Calculated properties

Sr8In2Ge (space group C2/m)
functional: r2SCAN
mean Bader charge (Sr): 1.09 e
mean Bader charge (In): -2.92 e
mean Bader charge (Ge): -2.85 e

NiNb2O6 (space group C2/c), (110) surface
functional: r2SCAN+U
surface energy: 0.49 J/m2

CdAl4As4S (space group R3m)
functional: r2SCAN
electronic permittivity by r2SCAN: 7.67

Ba3W2O9 (space group R-3c), N_{O} center, site 36f at -0.0 0.16 0.09
functional: r2SCAN with HSE06 band edges
remark: further charges may be stable
unpaired electrons (charge +3): 2
unpaired electrons (charge +1): 0.00
unpaired electrons (charge -1): 0.00

LaMnAl4 (space group Cmcm)
functional: r2SCAN
resistivity times mean free path along worst axis: 44.3 ×10⁻¹⁶ Ω m²

phase Egg (AlSiO3(OH))
functional: r2SCAN
hydrostatic bulk modulus: 111 GPa

Nb2Ta (space group C2/m), +1.5% uniaxial strain along [100], other dimensions held
functional: MACE-MPA-0 (machine-learned potential)
lowest optical phonon at the zone centre (negative if imaginary): 132.5 cm⁻¹

VFeRu3 (space group P-1)
functional: r2SCAN
mean Bader charge (V): 1.09 e
mean Bader charge (Fe): 0.25 e
mean Bader charge (Ru): -0.45 e

BaAg9Zn3 (space group C2/m)
functional: r2SCAN
formation energy: -0.10 eV/atom

Co4PtAl5 (space group P4/mmm)
functional: r2SCAN
log moment slope with log volume: 2.42
hydrostatic bulk modulus: 183 GPa

amorphous Si4O5N2, interstitial Cu, mean over sites
functional: HSE06
remark: this method missed its lab check in oxides; a learned potential made the glass; HSE06 spreads holes too much in silica
vertical level above valence band (charge +2 to +1): 0.90 eV
vertical level below conduction band (charge +2 to +1): 4.56 eV
vertical level above valence band (charge 0 to +1): 1.43 eV
vertical level below conduction band (charge 0 to +1): 3.97 eV
vertical level above valence band (charge 0 to -1): 4.97 eV
vertical level below conduction band (charge 0 to -1): 0.52 eV

BaNb2O3(AsO4)2 (space group R-3m), hole carriers
functional: r2SCAN + spin-orbit coupling
highest power factor over relaxation time (300 K): 16 ×10¹⁰ W/(m K² s)
highest power factor over relaxation time (600 K): 16 ×10¹⁰ W/(m K² s)
highest power factor over relaxation time (900 K): 18 ×10¹⁰ W/(m K² s)

SrCaAu4 (space group Immm)
functional: r2SCAN
field gradient Vzz (Sr): 1.48 ×10²¹ V/m²
field gradient's asymmetry (Sr): 0.48
quadrupole coupling size (Sr): 10.9 MHz
highest NQR line (Sr): 1.78 MHz
field gradient Vzz (Ca): -1.55 ×10²¹ V/m²
field gradient's asymmetry (Ca): 0.45

inverse spinel MgIn2S4 (space group Imma)
functional: PBE
remark: in the model cell's axes, which needn't be the real crystal's
elastic constant C11: 114 GPa
elastic constant C12: 32.3 GPa
elastic constant C13: 56.0 GPa
elastic constant C33: 85.2 GPa
elastic constant C44: 37.1 GPa
elastic constant C66: 14.5 GPa

Y2PtAl6 (space group P-3m1)
functional: r2SCAN
states at the Fermi level per eV per atom of its element (Y 4d): 0.78
states at the Fermi level per eV per atom of its element (Pt 5d): 0.30
states at the Fermi level per eV per atom of its element (Al 3p): 0.25

Ti6InSn (space group P-6m2)
functional: MACE-MPA-0 (machine-learned potential)
elastic constant C44: 28.65 GPa
Poisson's ratio (Hill average): 0.431
longitudinal speed of sound in a polycrystal: 4.793 km/s
transverse speed of sound in a polycrystal: 1.669 km/s
elastic Debye temperature: 215.4 K

ZnGa5Al4 (space group I4)
functional: r2SCAN
unscreened plasma energy of free electrons: 7.24 eV
least unscreened plasma energy over polarisations: 7.08 eV
lowest plasmon: 14.13 eV
plasmonic quality −ε1/ε2 at 633 nm: 1.7
sunlight absorbed by an opaque piece: 14 %
daylight through a 10 nm film: 9 %

Y2Mn3NiSi4 (space group P-4m2)
functional: r2SCAN
density of states within about 0.4 eV of the Fermi level: 0.511 states/eV per atom
spin polarisation near the Fermi level: -5.80 %
largest spin moment on one atom: 3.353 μB

Sc3Zr (space group P-6m2)
functional: r2SCAN
unscreened plasma energy of free electrons: 2.93 eV
least unscreened plasma energy over polarisations: 2.56 eV
lowest plasmon: 7.78 eV
sunlight absorbed by an opaque piece: 44 %
daylight through a 10 nm film: 22 %
width of hyperbolic range: 0.00 eV

Co2AlRh3S8 (space group R-3m), (02-21) surface
functional: r2SCAN+rVV10
surface ionization energy: 5.43 eV

Cs2TaSBr5 (space group I4mm)
functional: r2SCAN+rVV10
nearest neighbours (Ta–S): 2.19 Å
nearest neighbours (Ta–Br): 2.56 Å
nearest neighbours (Cs–Br): 3.71 Å

Pb2TeSe (space group R-3m), (10-14) surface
functional: r2SCAN+rVV10
surface energy: 0.36 J/m2

Au6ZnGa2 (space group C2/m)
functional: r2SCAN
nearest neighbours (Au–Ga): 2.62 Å
nearest neighbours (Au–Zn): 2.70 Å

Hf3C2N (space group P-3m1), +1.8% shear strain between [0001] and [1-100]
functional: vdW-DF-C09
density of states within about 0.2 eV of the Fermi level: 0.159 states/eV per atom
energy relative to the unstrained cell: 2.626 meV/atom
shear stress: 3.864 GPa